DFT results

[r2SCAN] Ga2ZnCa5 (I4/mcm, no. 140): magnetisation = 0.041 T, spin polarisation at Fermi level = -6 %
[r2SCAN] Pt6Ni5Mn (Cmmm, no. 65): magnetisation = 0.77 T, spin polarisation at Fermi level = -57 %
[r²SCAN+U] FeCoLaSrO6 (Cm, no. 8): magnetisation = 0.61 T
[r2SCAN] V2AmCaO8 (I-4m2, no. 119): magnetisation = 0.36 T